Crystal	Space group	Functional	Remark	Magnetic moment [μB/formula unit]
calcite-type vanadium borate	-	r2SCANh	-	2.0
Co₅Al₄	I4/mmm, no. 139	DFT (LDA)	-	1.98
InMnVH₆	P312, no. 149	optB86b-vdW	another spin order may be lower	1.01
GaRuO₄	P2₁/c, no. 14	DFT-r2SCAN	-	0.00
MnFeCoPd	P4mm, no. 99	vdW-DF-C09	another spin order may be lower	6.62
Zr₃CuBe₅	P6̄2m, no. 189	DFT-r2SCAN	-	0.00
LuAlGeO5	Pbam	DFT-r2SCAN	-	0.00
Y₂CoZn	P4/mmm, no. 123	DFT (LDA)	-	0.00
LiMn₈O₁₆	P1, no. 1	PBE+U	another spin order may be lower	25.0
Co₂Ni₂GeSi₃	Amm2, no. 38	LAK	another spin order may be lower	1.13
MgMnTe₂	P4̄m2, no. 115	r2SCAN+rVV10	-	0.00
lutetium(III) telluride	Fddd, no. 70	r2SCAN+D4	-	0.00
Sc₂MoGe₂	P4/mbm, no. 127	DFT-r2SCAN	-	0.00
LiCaNi₂N₂	P4̄m2, no. 115	DFT-r2SCAN	-	0.00
Mg₄Se₃S	P4̄3m, no. 215	r2SCAN+rVV10	-	0.00
MgTiTa₂Mo₂O₁₂	Cmmm, no. 65	r2SCAN+rVV10	-	0.00
ZrTiFe₂	Fm3̄m, no. 225	DFT-r2SCAN	-	1.42
URuGa₅	P4/mmm, no. 123	DFT-r2SCAN	-	0.00
Na2ZnB2O5	P-1	DFT-r2SCAN	-	0.00
Pb₄SbS₅	R3̄m, no. 166	r2SCAN+rVV10	-	0.00
LiZn3BO5	P21	DFT-r2SCAN	-	0.00
Ca₃Ga₂Si₂	Immm, no. 71	DFT-r2SCAN	-	0.00
LiTi₃In₂	P4/mmm, no. 123	DFT-r2SCAN	-	0.00
Nb₁₅C₈As	Cm, no. 8	DFT-r2SCAN	-	0.00